Calculated properties

alpha-NaFeO2-type SrHfN2 [R-3m] by HSE06 → magnetic moment 0.00 μB/formula unit
tetragonal FeAu8 [I4/mmm] by LDA (remark: other calculations of this phase find no net moment) → total spin moment 3.04 μB per formula unit
cubic Ba2GaUO6 [Fm-3m] by r2SCAN+U → total magnetic moment 0.00 μB/formula unit
rhombohedral Lu2PS [R-3m] by r2SCAN → total magnetic moment per formula unit 0.00 μB
KRuBr6 [F-43m] by r2SCAN+rVV10 → net magnetic moment 0.00 μB/formula unit
cubic HgSe [Pa-3] by PBE → total spin moment per formula unit 0.00 μB
HfFe3Co8Ga4 [R-3m] by r2SCAN → total spin moment per formula unit 16.55 μB
Li5Zn2Ge2 [P-3m1] by r2SCAN → total spin moment 0.00 μB per formula unit